Calculated properties

orthorhombic Ca2Pt2Sn (Immm) / BEEF-vdW / unit cell volume (Z = 2) 235.5 Å³
rhombohedral TaTi2N3 (R32) / PBEsol / unit cell volume (hexagonal axes, Z = 3) 178.1 Å³
tetragonal SrAgCuSi2 (I-4m2) / PBEsol / unit cell volume 182.3 Å³ / number of formula units Z 2
hexagonal TiPdGe (P-62m) / HSE06 / cell volume V 138.8 Å³ / number of atoms in the cell 9
B1 lead(II) selenide / PET-OMAD-S (machine-learned potential) / conventional cell volume 227.5 Å³ / number of atoms in the cell 8
trigonal InGa5P5Sb (P3m1) / r2SCAN+SOC / unit cell volume 269.8 Å³ / number of formula units Z 1
khatyrkite (Al2Cu) / SevenNet-l3i5 (machine-learned potential) / unit cell volume (Z = 4) 178.2 Å³ / volume per atom 14.85 Å³
trigonal Fe3PtNi2 (P3m1) / r2SCAN / unit cell volume (Z = 1) 74.45 Å³
tetragonal CsLiCdTe2 (I-4m2) / LAK / volume of the unit cell (10 atoms) 360.4 Å³
orthorhombic Ge2STe (Pmn21) / LDA / volume of the conventional unit cell 184.0 Å³ / number of formula units Z 2
monoclinic Na2HfS3 (C2/m) / r2SCAN / unit cell volume 497.8 Å³ / number of atoms in the cell 24
cubic Ac2CoScO6 (Fm-3m) / PBEsol / unit-cell volume (Z = 4) 485.2 Å³ / volume per atom 12.13 Å³
monoclinic Cs2HgGeTe4 (C2/c) / r2SCAN+rVV10 / cell volume V 2646 Å³ / number of formula units Z 8
monoclinic Ca2ZnGa3 (Cm) / r2SCAN / cell volume V (12 atoms) 249.2 Å³
hexagonal FrScTe2 (P63/mmc) / SCAN / unit cell volume (Z = 2) 295.3 Å³
tetragonal BaAu3Ge (I4mm) / PET-OMAD-S (machine-learned potential) / unit cell volume (10 atoms) 227.4 Å³
tetragonal SrLaAlTiO6 (P4mm) / r2SCAN / unit cell volume 114.2 Å³ / number of formula units Z 1 / volume per atom 11.42 Å³
orthorhombic Ga4PAs2Sb (Pmm2) / GFN1-xTB (tight binding) / conventional cell volume 198.0 Å³ / number of formula units Z 1
InAlO3 (R3c) / MACE-MPA-0 (machine-learned potential) / unit-cell volume (hexagonal axes, 30 atoms) 316.6 Å³
monoclinic Ag2ScAlO4 (P2/m) / SevenNet-0 (machine-learned potential) / volume of the unit cell (8 atoms) 102.0 Å³ / volume per atom 12.75 Å³
In2Ga2STe2Se (Pm) / PET-MAD-S 1.6+D3(BJ) (machine-learned potential) / conventional cell volume 232.9 Å³ / number of formula units Z 1 / volume per atom 29.12 Å³
hexagonal zirconium(II) oxide / MACE-MPA-0 (machine-learned potential) / conventional cell volume (6 atoms) 78.85 Å³ / volume per atom 13.14 Å³
monoclinic TlNiAu2O6 (C2/c) / r2SCAN+U / unit-cell volume 493.2 Å³ / number of atoms in the cell 40
tetragonal MnAu5Al (P4/mmm) / r2SCAN / unit cell volume 123.7 Å³ / number of formula units Z 1